Simulation summary

Task: estimate the DFT (r2SCAN) result for In3Zr12Sc in P4/mmm.
Answer: ΔE_hull 29 meV/atom, atomisation energy per atom 5.17 eV/atom, electronic density of states at the Fermi level N(EF) 0.98 per eV per atom, unrenormalised electronic heat capacity coefficient 37.1 mJ/(mol K²) and density ρ 6.81 g/cm³

Q: What does DFT (r2SCAN) give for Fe2VNbSb2 in Pm?
A: The ΔE_hull is 53 meV/atom, the atomisation energy per atom is 4.43 eV/atom, the electronic density of states at the Fermi level N(EF) is 0.011 per eV per atom, the unrenormalised electronic heat capacity coefficient is 0.18 mJ/(mol K²), the density ρ is 8.20 g/cm³ and the ΔEf with SOC is -0.173 eV/atom.

Task: estimate the DFT (r2SCAN) result for ZnNi3Sr2As4 in P-4m2.
Answer: ΔE_hull 49 meV/atom, atomisation energy per atom 3.75 eV/atom, electronic density of states at the Fermi level N(EF) 0.36 per eV per atom, unrenormalised electronic heat capacity coefficient 8.5 mJ/(mol K²) and density ρ 6.67 g/cm³

Task: estimate the DFT (r2SCAN) result for TiTaCu2Ge4 in P4mm.
Answer: ΔE_hull 8 meV/atom, atomisation energy per atom 4.76 eV/atom, electronic density of states at the Fermi level N(EF) 0.18 per eV per atom, unrenormalised electronic heat capacity coefficient 3.36 mJ/(mol K²), density ρ 8.99 g/cm³ and ΔEf with SOC -0.263 eV/atom

Q: What does DFT (r2SCAN) give for AgMgScY in P4mm?
A: The ΔE_hull is 45 meV/atom, the atomisation energy per atom is 3.35 eV/atom, the electronic density of states at the Fermi level N(EF) is 0.90 per eV per atom, the unrenormalised electronic heat capacity coefficient is 8.44 mJ/(mol K²) and the density ρ is 4.69 g/cm³.

Q: What does DFT (r2SCAN) give for AgLa5 in Cm?
A: The ΔE_hull is 23 meV/atom, the atomisation energy per atom is 3.83 eV/atom, the electronic density of states at the Fermi level N(EF) is 1.11 per eV per atom, the unrenormalised electronic heat capacity coefficient is 15.72 mJ/(mol K²) and the density ρ is 6.35 g/cm³.

Task: estimate the r2SCAN+U result for Bi2CoO6 in P321.
Answer: ΔE_hull 44 meV/atom, electronic density of states at the Fermi level N(EF) 0.34 per eV per atom, unrenormalised electronic heat capacity coefficient 7.20 mJ/(mol K²), density ρ 8.60 g/cm³ and ΔEf with SOC -0.987 eV/atom

Task: estimate the DFT (r2SCAN) result for Ga12AgSc3 in P4/mmm.
Answer: ΔE_hull 57 meV/atom, atomisation energy per atom 3.39 eV/atom, electronic density of states at the Fermi level N(EF) 0.36 per eV per atom, unrenormalised electronic heat capacity coefficient 13.4 mJ/(mol K²) and density ρ 6.56 g/cm³

Q: What does DFT (r2SCAN) give for MnCoS4 in P2_1/c?
A: The ΔE_hull is 112 meV/atom, the atomisation energy per atom is 3.80 eV/atom, the electronic density of states at the Fermi level N(EF) is 0.19 per eV per atom, the unrenormalised electronic heat capacity coefficient is 2.64 mJ/(mol K²) and the density ρ is 4.69 g/cm³.

Task: estimate the r2SCAN+rVV10 result for La4AuAsTe2 in P2/m.
Answer: ΔE_hull 57 meV/atom, atomisation energy per atom 5.17 eV/atom, electronic density of states at the Fermi level N(EF) 0.72 per eV per atom, unrenormalised electronic heat capacity coefficient 13.52 mJ/(mol K²), density ρ 7.08 g/cm³ and ΔEf with SOC -1.584 eV/atom

Task: estimate the DFT (r2SCAN) result for MnVB in P-62m.
Answer: ΔE_hull 69 meV/atom, atomisation energy per atom 5.24 eV/atom, electronic density of states at the Fermi level N(EF) 0.28 per eV per atom, unrenormalised electronic heat capacity coefficient 2.01 mJ/(mol K²) and density ρ 6.85 g/cm³

Task: estimate the DFT (r2SCAN) result for Sn3La7N2 in Cmmm.
Answer: ΔE_hull 38 meV/atom, atomisation energy per atom 4.98 eV/atom, electronic density of states at the Fermi level N(EF) 0.56 per eV per atom, unrenormalised electronic heat capacity coefficient 15.7 mJ/(mol K²), density ρ 6.80 g/cm³ and ΔEf with SOC -1.080 eV/atom

Task: estimate the DFT (r2SCAN) result for Al2InPt5Ca2 in P4/mbm.
Answer: ΔE_hull 95 meV/atom, atomisation energy per atom 5.16 eV/atom, electronic density of states at the Fermi level N(EF) 0.34 per eV per atom, unrenormalised electronic heat capacity coefficient 8.0 mJ/(mol K²), density ρ 11.37 g/cm³ and ΔEf with SOC -0.906 eV/atom

Q: What does DFT (r2SCAN) give for PtSr6Ba8 in R-3?
A: The ΔE_hull is 10 meV/atom, the atomisation energy per atom is 2.35 eV/atom, the electronic density of states at the Fermi level N(EF) is 0.85 per eV per atom, the unrenormalised electronic heat capacity coefficient is 30.1 mJ/(mol K²), the density ρ is 3.38 g/cm³ and the ΔEf with SOC is -0.156 eV/atom.

Task: estimate the DFT (r2SCAN) result for GaIn8La2 in P4/mmm.
Answer: ΔE_hull 45 meV/atom, atomisation energy per atom 3.12 eV/atom, electronic density of states at the Fermi level N(EF) 0.40 per eV per atom, unrenormalised electronic heat capacity coefficient 10.2 mJ/(mol K²) and density ρ 7.17 g/cm³

Task: estimate the DFT (r2SCAN) result for Sc2V4Ga3C3 in C2/c.
Answer: ΔE_hull 0.0 meV/atom, atomisation energy per atom 5.53 eV/atom, electronic density of states at the Fermi level N(EF) 0.55 per eV per atom, unrenormalised electronic heat capacity coefficient 15.4 mJ/(mol K²) and density ρ 5.74 g/cm³

Q: What does r2SCAN+rVV10 give for Sb4Te2S in R-3m?
A: The ΔE_hull is 15 meV/atom, the atomisation energy per atom is 2.88 eV/atom, the electronic density of states at the Fermi level N(EF) is 0.009 per eV per atom, the unrenormalised electronic heat capacity coefficient is 0.14 mJ/(mol K²), the density ρ is 6.04 g/cm³ and the ΔEf with SOC is -0.117 eV/atom.

Task: estimate the DFT (r2SCAN) result for Pt3NiY4 in Pm.
Answer: ΔE_hull 1 meV/atom, atomisation energy per atom 5.88 eV/atom, electronic density of states at the Fermi level N(EF) 0.61 per eV per atom, unrenormalised electronic heat capacity coefficient 11.60 mJ/(mol K²), density ρ 9.58 g/cm³ and ΔEf with SOC -1.085 eV/atom

Q: What does DFT (r2SCAN) give for Bi3CuZr5 in P6_3/mcm?
A: The ΔE_hull is 0.0 meV/atom, the atomisation energy per atom is 4.84 eV/atom, the electronic density of states at the Fermi level N(EF) is 0.50 per eV per atom, the unrenormalised electronic heat capacity coefficient is 10.53 mJ/(mol K²), the density ρ is 9.66 g/cm³ and the ΔEf with SOC is -0.446 eV/atom.

Task: estimate the DFT (r2SCAN) result for MgMoIr2 in P4/mmm.
Answer: ΔE_hull 0.0 meV/atom, atomisation energy per atom 5.77 eV/atom, electronic density of states at the Fermi level N(EF) 0.52 per eV per atom, unrenormalised electronic heat capacity coefficient 4.88 mJ/(mol K²), density ρ 14.07 g/cm³ and ΔEf with SOC -0.361 eV/atom

Q: What does DFT (r2SCAN) give for Zn13Rh2 in P-1?
A: The ΔE_hull is 46 meV/atom, the atomisation energy per atom is 2.20 eV/atom, the electronic density of states at the Fermi level N(EF) is 0.28 per eV per atom, the unrenormalised electronic heat capacity coefficient is 9.8 mJ/(mol K²) and the density ρ is 8.29 g/cm³.

Q: What does DFT (r2SCAN) give for perovskite-type Rh3LuB?
A: The ΔE_hull is 0.0 meV/atom, the atomisation energy per atom is 6.22 eV/atom, the electronic density of states at the Fermi level N(EF) is 0.62 per eV per atom, the unrenormalised electronic heat capacity coefficient is 7.35 mJ/(mol K²) and the density ρ is 11.56 g/cm³.

Q: What does DFT (r2SCAN) give for In7Pt2Zr in I4/mmm?
A: The ΔE_hull is 18 meV/atom, the atomisation energy per atom is 3.87 eV/atom, the electronic density of states at the Fermi level N(EF) is 0.29 per eV per atom, the unrenormalised electronic heat capacity coefficient is 6.8 mJ/(mol K²), the density ρ is 9.69 g/cm³ and the ΔEf with SOC is -0.473 eV/atom.

Q: What does DFT (r2SCAN) give for AlCoSc in Amm2?
A: The ΔE_hull is 37 meV/atom, the atomisation energy per atom is 4.56 eV/atom, the electronic density of states at the Fermi level N(EF) is 0.58 per eV per atom, the unrenormalised electronic heat capacity coefficient is 4.11 mJ/(mol K²) and the density ρ is 4.66 g/cm³.

Q: What does DFT (r2SCAN) give for Pd2YSi in Pnma?
A: The ΔE_hull is 0.0 meV/atom, the atomisation energy per atom is 5.25 eV/atom, the electronic density of states at the Fermi level N(EF) is 0.36 per eV per atom, the unrenormalised electronic heat capacity coefficient is 3.36 mJ/(mol K²) and the density ρ is 7.82 g/cm³.

Task: estimate the DFT (r2SCAN) result for Mg4Ir7P6 in Im-3m.
Answer: ΔE_hull 0.0 meV/atom, atomisation energy per atom 5.24 eV/atom, electronic density of states at the Fermi level N(EF) 0.24 per eV per atom, unrenormalised electronic heat capacity coefficient 9.4 mJ/(mol K²), density ρ 11.04 g/cm³ and ΔEf with SOC -0.688 eV/atom

Q: What does r2SCAN+rVV10 give for NiTa2Te7 in C2/m?
A: The ΔE_hull is 20 meV/atom, the atomisation energy per atom is 4.25 eV/atom, the electronic density of states at the Fermi level N(EF) is 0.14 per eV per atom, the unrenormalised electronic heat capacity coefficient is 3.4 mJ/(mol K²), the density ρ is 8.10 g/cm³ and the ΔEf with SOC is -0.332 eV/atom.

Q: What does DFT (r2SCAN) give for VFeZn in P3m1?
A: The ΔE_hull is 94 meV/atom, the atomisation energy per atom is 3.63 eV/atom, the electronic density of states at the Fermi level N(EF) is 0.53 per eV per atom, the unrenormalised electronic heat capacity coefficient is 3.72 mJ/(mol K²) and the density ρ is 7.50 g/cm³.

Task: estimate the DFT (r2SCAN) result for ZrNbFe2 in Fm-3m.
Answer: ΔE_hull 176 meV/atom, atomisation energy per atom 5.34 eV/atom, electronic density of states at the Fermi level N(EF) 0.72 per eV per atom, unrenormalised electronic heat capacity coefficient 6.80 mJ/(mol K²) and density ρ 8.01 g/cm³

Task: estimate the DFT (r2SCAN) result for FeRuRh2Ir4 in P4/mmm.
Answer: ΔE_hull 60 meV/atom, atomisation energy per atom 6.32 eV/atom, electronic density of states at the Fermi level N(EF) 0.99 per eV per atom, unrenormalised electronic heat capacity coefficient 18.64 mJ/(mol K²), density ρ 17.07 g/cm³ and ΔEf with SOC -0.037 eV/atom

Task: estimate the r2SCAN+U result for IrCuLa2O6 in P2_1/m.
Answer: ΔE_hull 18 meV/atom, electronic density of states at the Fermi level N(EF) 0.15 per eV per atom, unrenormalised electronic heat capacity coefficient 3.5 mJ/(mol K²), density ρ 8.35 g/cm³ and ΔEf with SOC -2.400 eV/atom

Task: estimate the DFT (r2SCAN) result for Ag2Sr in Imma.
Answer: ΔE_hull 0.0 meV/atom, atomisation energy per atom 2.80 eV/atom, electronic density of states at the Fermi level N(EF) 0.35 per eV per atom, unrenormalised electronic heat capacity coefficient 2.46 mJ/(mol K²) and density ρ 6.58 g/cm³